Calculated properties

M-type YTaO4, interstitial Ta
functional: r2SCAN with HSE06 band edges
remark: further charges may be stable
unpaired electrons (charge +5): 0.00
unpaired electrons (charge +3): 0.00
unpaired electrons (charge +1): 0.00
unpaired electrons (charge 0): 1
unpaired electrons (charge -1): 0.00

hafnium gallium nitride Hf3GaN (Cmcm, No. 63)
functional: r²SCAN
bulk modulus: 170 GPa

TaS3 (C2/m), at 600 K
functional: r2SCAN+rVV10
remark: metallic, and in good metals electrons carry most of the heat; the lattice part leaves out scattering by electrons, so may be too high
lattice thermal conductivity: 3.7 W/(m K)
isotopically pure lattice thermal conductivity: 3.7 W/(m K)
lattice thermal conductivity in 100 nm grains: 2.7 W/(m K)
lattice thermal diffusivity: 1.8 mm²/s
isochoric heat capacity: 2.04 MJ/(m³ K)
heat capacity weighted anharmonic linewidth percent of frequency: 2.2

NiIn6Hf(BO3)8 (R-3, No. 148)
functional: r²SCAN
density: 5.63 g/cm³
energy above competing phases: 16 meV/atom
cohesive energy: 5.94 eV/atom

AcHS (P63/mmc, No. 194)
functional: r²SCAN
r2SCAN gap without the coupling: 2.91 eV

W2MoTe2Se2S2 (P3m1, No. 156)
functional: r2SCAN+rVV10
electrons per atom (filled shells, Te 5p): 4.1
band centre from the valence band top (filled shells, Te 5p): -3.44 eV
electrons per atom (filled shells, Se 4p): 4.2
band centre from the valence band top (filled shells, Se 4p): -3.89 eV
electrons per atom (filled shells, S 3p): 4.3
band centre from the valence band top (filled shells, S 3p): -4.70 eV

yttrium gold telluride Y2AuTe (Cmcm, No. 63)
functional: r2SCAN+rVV10
absorption of a small sphere in water (400 to 700 nm): 23 μm²/μm³
absorption of a small sphere in water (700 to 1350 nm): 9.6 μm²/μm³

Mg-Zr-Ni compound MgZr3Ni8 (R3m, No. 160)
functional: r²SCAN
volume: 13.5 Å³/atom

magnesium mercury selenide MgHgSe2 (R3m, No. 160)
functional: r2SCAN+rVV10
field gradient Vzz (Mg): 0.24 ×10²¹ V/m²
field gradient's asymmetry (Mg): 0.00
quadrupole coupling size (Mg): 1.18 MHz
highest NQR line (Mg): 0.353 MHz

Sr3Ca5Mn5Ti3O24 (P1, No. 1)
functional: r2SCAN+U
bulk modulus: 188 GPa

CsAlP2Se4S3 (C2)
functional: r2SCAN+rVV10 shifted to the HSE06 gap
refractive index at long wavelengths: 2.31
electronic permittivity: 5.34
refractive index at 589 nm: 2.44
birefringence at long wavelengths: 0.177
birefringence at 589 nm: 0.241
Abbe number: 12

barium gold arsenide Ba3Au2As4 (C2/m, No. 12)
functional: r2SCAN+rVV10
volume: 27.8 Å³/atom